{"compound": "Sc4Ni2Rh", "space_group": "R-3m, No. 166", "method": "DFT (r2SCAN)", "Sc–Ni nearest-neighbor distance [Å]": 2.68, "Sc–Rh nearest-neighbor distance [Å]": 2.75}
{"compound": "zinc blende GaSb", "space_group": "F-43m, No. 216", "system": "+1% (001) biaxial strain", "method": "mBEEF", "cell volume per atom [Å3/atom]": 29.5}
{"compound": "Ti3NbC4", "space_group": "Cmmm, No. 65", "method": "DFT (r2SCAN)", "elastic constant C44 [GPa]": 202, "elastic constant C55 [GPa]": 216, "elastic constant C66 [GPa]": 201}
{"compound": "RbAg3HfSe4", "space_group": "P-43m, No. 215", "method": "r²SCAN+rVV10", "selenium 4p band centre (filled states only, valence band top at zero) [eV]": -2.43}